Simulation summary

Task: estimate the r2SCAN+rVV10 result for C24H20N2O12 in P-1.
Answer: mean C Bader volume 8.8 Å³, mean H Bader volume 4.1 Å³, mean O Bader volume 17.5 Å³ and mean N Bader volume 13.4 Å³

Task: estimate the r2SCAN+rVV10 result for Tl9SmTe6 in I4/m, tetragonal.
Answer: mean Tl Bader volume 29.3 Å³, mean Sm Bader volume 20.2 Å³ and mean Te Bader volume 39.6 Å³

Q: What does r2SCAN+U give for SrCa5Mn4Ga2O16 in Pm?
A: The mean Sr Bader volume is 14.9 Å³, the mean Ca Bader volume is 11.4 Å³, the mean Mn Bader volume is 7.1 Å³, the mean Ga Bader volume is 9.1 Å³ and the mean O Bader volume is 13.1 Å³.

Task: estimate the r²SCAN result for YRhGe in P-62m, hexagonal.
Answer: mean Y Bader volume 14.5 Å³, mean Rh Bader volume 20.8 Å³ and mean Ge Bader volume 20.2 Å³

Task: estimate the r2SCAN+rVV10 result for C12H11Fe2NO8S2 in P-1, triclinic.
Answer: mean N Bader volume 10.2 Å³, mean H Bader volume 6.5 Å³, mean Fe Bader volume 9.5 Å³, mean C Bader volume 8.9 Å³, mean O Bader volume 18.9 Å³ and mean S Bader volume 22.9 Å³

Task: estimate the r²SCAN result for Pt2Sb in C2/m, monoclinic.
Answer: mean Pt Bader volume 18.8 Å³ and mean Sb Bader volume 17.6 Å³

Q: What does r²SCAN give for CsIO3 in R3m, rhombohedral?
A: The mean Cs Bader volume is 34.3 Å³, the mean I Bader volume is 17.1 Å³ and the mean O Bader volume is 17.3 Å³.

Task: estimate the r²SCAN result for GaZrSe in I4/mmm.
Answer: mean Ga Bader volume 19.3 Å³, mean Zr Bader volume 14.3 Å³ and mean Se Bader volume 24.0 Å³

Q: What does r²SCAN give for AgAl5S8 in F-43m, cubic?
A: The mean Ag Bader volume is 20.1 Å³, the mean Al Bader volume is 5.0 Å³ and the mean S Bader volume is 26.8 Å³.

Task: estimate the r²SCAN result for BiInTaO6 in P42nm, tetragonal.
Answer: mean Bi Bader volume 15.4 Å³, mean In Bader volume 11.6 Å³, mean Ta Bader volume 9.2 Å³ and mean O Bader volume 13.8 Å³

Q: What does r²SCAN give for Ge7Si9 in P1?
A: The mean Ge Bader volume is 22.8 Å³ and the mean Si Bader volume is 19.9 Å³.

Task: estimate the r²SCAN result for Hf4Co2Al5 in P2/m, monoclinic.
Answer: mean Hf Bader volume 15.4 Å³, mean Co Bader volume 18.0 Å³ and mean Al Bader volume 18.5 Å³

Task: estimate the r²SCAN result for KPbGaF6 in P312, trigonal.
Answer: mean K Bader volume 21.2 Å³, mean Pb Bader volume 23.5 Å³, mean Ga Bader volume 6.5 Å³ and mean F Bader volume 17.0 Å³

Task: estimate the r2SCAN+rVV10 result for Ca4PCl5 in C2/m.
Answer: mean Ca Bader volume 13.6 Å³, mean P Bader volume 36.4 Å³ and mean Cl Bader volume 34.6 Å³

Q: What does r²SCAN give for Ag2Au6Ge in Cmmm, orthorhombic?
A: The mean Ag Bader volume is 16.1 Å³, the mean Au Bader volume is 18.9 Å³ and the mean Ge Bader volume is 15.5 Å³.

Q: What does r²SCAN give for TiV5Ir2 in P-4m2?
A: The mean Ti Bader volume is 9.5 Å³, the mean V Bader volume is 10.8 Å³ and the mean Ir Bader volume is 23.3 Å³.

Task: estimate the r2SCAN+U result for Li2MnV(PO4)2(OH)2 in P-1, triclinic.
Answer: mean Li Bader volume 3.1 Å³, mean Mn Bader volume 7.8 Å³, mean V Bader volume 8.0 Å³, mean H Bader volume 1.7 Å³, mean P Bader volume 2.7 Å³ and mean O Bader volume 14.3 Å³

Task: estimate the r²SCAN result for ScNiZn4 in Pmma, orthorhombic.
Answer: mean Sc Bader volume 12.0 Å³, mean Ni Bader volume 14.8 Å³ and mean Zn Bader volume 15.8 Å³

Task: estimate the r²SCAN result for CuTaS3 in Pnma.
Answer: mean Cu Bader volume 12.7 Å³, mean Ta Bader volume 12.1 Å³ and mean S Bader volume 24.9 Å³

Task: estimate the r²SCAN result for WNi3Pd2 in Cmmm.
Answer: mean W Bader volume 13.4 Å³, mean Ni Bader volume 11.0 Å³ and mean Pd Bader volume 15.1 Å³

Task: estimate the r²SCAN result for ZrCo2Ga5 in I4/mmm, tetragonal.
Answer: mean Zr Bader volume 14.8 Å³, mean Co Bader volume 12.3 Å³ and mean Ga Bader volume 15.2 Å³

Q: What does r²SCAN give for ScRu6Al5 in Immm?
A: The mean Sc Bader volume is 9.0 Å³, the mean Ru Bader volume is 21.5 Å³ and the mean Al Bader volume is 5.5 Å³.

Task: estimate the r2SCAN+rVV10 result for CdTe in I4/m.
Answer: mean Cd Bader volume 25.4 Å³ and mean Te Bader volume 46.6 Å³

Q: What does r2SCAN+rVV10 give for C16H17NO3 in P-1, triclinic?
A: The mean C Bader volume is 8.7 Å³, the mean H Bader volume is 6.4 Å³, the mean O Bader volume is 16.5 Å³ and the mean N Bader volume is 14.1 Å³.

Q: What does r²SCAN give for Ti4Ni2Pd3 in C2/m, monoclinic?
A: The mean Ti Bader volume is 10.4 Å³, the mean Ni Bader volume is 15.4 Å³ and the mean Pd Bader volume is 19.2 Å³.

Task: estimate the r²SCAN result for Ti4MoCo3 in P4/mmm, tetragonal.
Answer: mean Ti Bader volume 10.1 Å³, mean Mo Bader volume 20.0 Å³ and mean Co Bader volume 17.1 Å³

Q: What does r²SCAN give for Ca3Cu2Ga3 in Cmcm, orthorhombic?
A: The mean Ca Bader volume is 14.8 Å³, the mean Cu Bader volume is 21.2 Å³ and the mean Ga Bader volume is 27.0 Å³.

Task: estimate the r2SCAN+rVV10 result for MnSAt in Pmmn.
Answer: mean Mn Bader volume 10.9 Å³, mean S Bader volume 24.5 Å³ and mean At Bader volume 45.5 Å³

Task: estimate the r²SCAN result for TmPd2Ge in Pnma, orthorhombic.
Answer: mean Tm Bader volume 15.2 Å³, mean Pd Bader volume 19.8 Å³ and mean Ge Bader volume 16.0 Å³

Q: What does r2SCAN+rVV10 give for AuSnBi2 in P4/nmm, tetragonal?
A: The mean Au Bader volume is 26.1 Å³, the mean Sn Bader volume is 22.8 Å³ and the mean Bi Bader volume is 32.6 Å³.

Q: What does r2SCAN+rVV10 give for C14H14BrN in P-1?
A: The mean C Bader volume is 9.5 Å³, the mean H Bader volume is 6.4 Å³, the mean N Bader volume is 16.9 Å³ and the mean Br Bader volume is 35.9 Å³.

Task: estimate the r2SCAN+rVV10 result for BaCuBi in P63/mmc.
Answer: mean Ba Bader volume 28.6 Å³, mean Cu Bader volume 21.8 Å³ and mean Bi Bader volume 40.4 Å³